We ran HSE06 on FrTlAs (P-1) and found that its calculated band gap is 0.2 eV.
We ran r2SCAN+rVV10 on trigonal Ta2ReS4Se2 (P3m1, #156) and found that its calculated band gap is 0.0 eV.
When a tetragonal Ti3MoGa2(110) slab (P4/mmm, #123) (slab thickness = 9.0 Å) is calculated with HSEsol, the calculated band gap is 0.0 eV.
We ran HSE06 on trigonal K3NaNi2Cl9 (P-3m1, #164) and found that its calculated band gap is 0.0 eV.
When monoclinic C2Cl4S2 (P21/c, #14) (under 3 GPa pressure) is calculated with DD-RSH-CAM, the calculated band gap is 5.3 eV.
When YGe2Si6O (R-3m) is calculated with HSE06, the calculated band gap is 1.0 eV.
We ran HSE06 on monoclinic InB3O6 (C2, #5) and found that its calculated band gap is 5.3 eV.
We ran r2SCAN on hexagonal Nb5MoB12 (P6/mmm, #191) and found that its calculated band gap is 0.0 eV.
When trigonal Ta2CSeS (P3m1, #156) is calculated with HSE06, the calculated band gap is 0.0 eV.
When a sheet of GeBiSbTe4 (under an in-plane biaxial strain of +2.4%) is calculated with HSE06, the calculated band gap is 0.4 eV.
We ran MS1 on monoclinic VF2Cl2 (P2/c, #13) (under 3 GPa pressure) (remark: doubtful: the run may have ended in a false, metastable or unconverged electronic or spin state) and found that its calculated band gap is 0.4 eV.
When tetragonal tellurium disulfide (P41212, #92) is calculated with TASK, the calculated band gap is 1.6 eV.
When tetragonal MgSc2Zr (P4mm, #99) is calculated with WC, the calculated band gap is 0.0 eV.
When Mg18Ti6O23 (Pmmm) is calculated with r2SCAN, the calculated band gap is 0.2 eV.
We ran r2SCAN+rVV10 on hexagonal Ti2At3Cl3 (P-62m, #189) and found that its calculated band gap is 0.6 eV.
When cubic TaMnIrAl (F-43m, #216) (+1.5% uniaxial strain parallel to [111]) is calculated with LAK, the calculated band gap is 0.5 eV.
We ran HSE06+D3(BJ) on monoclinic SbS2 (C2/m, #12) (under biaxial strain of -0.5% in the (001) plane) and found that its calculated band gap is 1.0 eV.
We ran SCAN+rVV10 on orthorhombic Hf2TiRu3Fe3Ge3 (Imm2, #44) and found that its calculated band gap is 0.5 eV.
Experimentally, BaAg2GeS4 (I-42m) has a band gap of 2.02 eV (tetragonal). When tetragonal BaAg2GeS4 (I-42m, #121) is calculated with HSE06, the calculated band gap is 1.7 eV.
We ran HSE06 on tetragonal potassium dichloroargentate (P-4m2, #115) and found that its calculated band gap is 1.5 eV.
When hexagonal TiNiGa (P-62m, #189) (under biaxial strain of -1% in the (10-10) plane) is calculated with LDA, the calculated band gap is 0.0 eV.
When orthorhombic BaSrMgP2 (Cmc21, #36) is calculated with HSE06, the calculated band gap is 1.8 eV.
When orthorhombic Ca2TiO4 (Fddd, #70) is calculated with HSE06, the calculated band gap is 5.3 eV.
We ran HSE06 on Ba2PmUO6 (Fm-3m) (remark: 4f levels left out) and found that its calculated band gap is 4.0 eV.
We ran HSE06 on orthorhombic Cs2Zn(N3)4 (Pca21, #29) and found that its calculated band gap is 5.3 eV.
In the lab, ZnSe (zincblende, F-43m) shows a band gap of 2.82 eV (direct). We ran LDA on tetragonal zinc(II) selenide (I4/m, #87) and found that its calculated band gap is 1.2 eV.
We ran r2SCAN+rVV10 on rhombohedral Pd3IrSe8 (R-3m, #166) and found that its calculated band gap is 0.0 eV.
When a random alloy of CdxPb1−xS (x = 0.938) (P63mc, #186) is calculated with HSE06, the calculated band gap is 1.9 eV.
We ran HSE06 on tetragonal TaNbRu2Co2Al2 (P-4m2, #115) (superlattice, 1/1 stacking) and found that its calculated band gap is 0.0 eV.
When monoclinic Mn2PdCl8 (C2/m, #12) is calculated with HSE06, the calculated band gap is 1.9 eV.
When tetragonal Ba2MgS2Cl2 (I4/mmm, #139) is calculated with r2SCAN+rVV10, the calculated band gap is 3.0 eV.
When Sc2Zr3N6 (C2/m) is calculated with HSE06, the calculated band gap is 1.4 eV.